anatase O2Ti, conduction-band electrons by r²SCAN+SOC => Seebeck coefficient at 600 K (doping 1e+18 per cm³) -577 μV/K, Seebeck coefficient at 600 K (doping 1e+19 per cm³) -380 μV/K, Seebeck coefficient at 600 K (doping 1e+20 per cm³) -192 μV/K, Seebeck coefficient at 600 K (doping 1e+21 per cm³) -61 μV/K
Au5Zn2 [C2/c] by r2SCAN => mean Bader basin volume (Au) 18.8 Å³, mean Bader basin volume (Zn) 11.2 Å³
In5N4 [R-3m], on the lattice of Sc5N4 by r²SCAN+D3(BJ) => density of states within about 0.2 eV of the Fermi level 0.062 states/eV per atom
Ba3Lu4O9 [R3], conduction-band electrons by HSE06+SOC => Seebeck coefficient at 600 K (doping 1e+18 per cm³) -513 μV/K, Seebeck coefficient at 600 K (doping 1e+19 per cm³) -319 μV/K, Seebeck coefficient at 600 K (doping 1e+20 per cm³) -156 μV/K, Seebeck coefficient at 600 K (doping 1e+21 per cm³) -83 μV/K
Rh2Ga [P63/mmc] by r2SCAN => plasma frequency 5.00 eV, rms Fermi velocity 4.75 ×10⁵ m/s, resistivity times mean free path 9.64 ×10⁻¹⁶ Ω m², lowest plasma frequency 4.01 eV, highest plasma frequency 6.54 eV, resistivity times mean free path along best axis 5.53 ×10⁻¹⁶ Ω m²
Se3TaTeW [P3m1], +1.5% biaxial strain in the (0001) plane by rVV10 => volume 24.0 Å³ per atom
FeGe2Tb [P2_1/m] by r2SCAN => mean Bader charge (Tb) 1.58 e, mean Bader charge (Fe) -0.18 e, mean Bader charge (Ge) -0.70 e
CdMg2Se2Te [Cmc2_1], -2% uniaxial strain along [100] by WC => energy relative to the unstrained cell 1.412 meV/atom, uniaxial stress, positive in tension -0.781 GPa